Calculated properties

CdZnSe2 (R3m) / LDA / volume of the unit cell (hexagonal axes) 293.1 Å³ / number of formula units Z 3 / volume per atom 24.43 Å³
MnCo3 (Pmmn) / r2SCAN / cell volume V 93.12 Å³ / number of atoms in the cell 8
GeBiSbTe4 (R3m) / rev-vdW-DF2 / unit cell volume (hexagonal axes) 669.0 Å³ / number of atoms in the cell 21
La2IrPdGe4 (Amm2) / r2SCAN / unit cell volume 335.8 Å³ / number of formula units Z 2
PdNiGeSi (Pmm2) / SevenNet-l3i5 (machine-learned potential) (remark: doubtful: it relaxed to a cell whose proportions differ from the given one's by over 8%) / volume of the conventional unit cell 55.81 Å³ / number of atoms in the cell 4 / volume per atom 13.95 Å³
Nb4VC4 (I4/m) / MACE-MPA-0 (machine-learned potential) / cell volume V 216.5 Å³ / number of atoms in the cell 18
Ta3Si2 (P4/mbm) / PET-OMat-S (machine-learned potential) / volume of the conventional unit cell 158.5 Å³ / number of formula units Z 2
α-Ta2C / SCAN / unit cell volume 40.78 Å³ / number of formula units Z 1 / volume per atom 13.59 Å³
stannite-type Cu2CdSnTe4 / LDA / unit cell volume (16 atoms) 464.4 Å³ / volume per atom 29.03 Å³
ZnTe (R3m) / PBEsol / volume of the conventional unit cell (hexagonal axes) 838.4 Å³ / number of atoms in the cell 30
V3B4 (Immm) / PBEsol / volume of the conventional unit cell (14 atoms) 116.7 Å³ / volume per atom 8.334 Å³
Ba5Ag2(TeO6)(PO4)2 (R-3m) / r2SCAN / cell volume (hexagonal axes, Z = 3) 1104 Å³
Li2O (P-3m1) / r2SCAN+rVV10 / volume of the unit cell (3 atoms) 30.87 Å³
ZnCd5O6 (P31m) / r2SCAN / cell volume V (12 atoms) 187.3 Å³ / volume per atom 15.61 Å³
Sr2CaCoS6 (P2_1/c) / PET-OMat-S (machine-learned potential) / cell volume 444.1 Å³ / number of formula units Z 2
YTaO4 (P21/c) / r2SCAN / cell volume V (Z = 4) 297.8 Å³ / volume per atom 12.41 Å³
K2NaAlAs2 (Ibam) / r2SCAN+rVV10 / cell volume V 638.6 Å³ / number of atoms in the cell 24 / volume per atom 26.61 Å³
Cs4AgNi2AuO8 (Cm) / r2SCAN+U / cell volume V (Z = 2) 744.0 Å³
LiMgPd4Sn2 (R-3m) / r2SCAN / cell volume V (hexagonal axes, 24 atoms) 389.0 Å³
wolframite NiWO4 / PET-OMat-S (machine-learned potential) / unit cell volume (12 atoms) 134.5 Å³
Cs4BeAsP (R3m) / vdW-DF3-opt1 / unit cell volume (hexagonal axes) 830.5 Å³ / number of formula units Z 3
CuTlSSe (I2_12_12_1) / r2SCAN+D4 / cell volume V 378.2 Å³ / number of formula units Z 4
In2W2O5 (P21/c) / r2SCAN / volume of the unit cell (Z = 8) 1071 Å³
C15 MgZn2 (Fd-3m) / optB86b-vdW / unit-cell volume (24 atoms) 390.6 Å³